Computed values

At the r²SCAN+rVV10 level, tetragonal NbAs (103) deposited on orthorhombic Ag2SeO4 (111) shows a closest atomic contact across the interface of 2.19 Å and an interfacial dipole shift of 0.05 eV.
At the r2SCAN level, Hf5N5O2 (space group Cm) shows a hyperbolic window width of 0.82 eV and a ⟨ε_2^inter⟩ (800–2500 nm) of 3.3.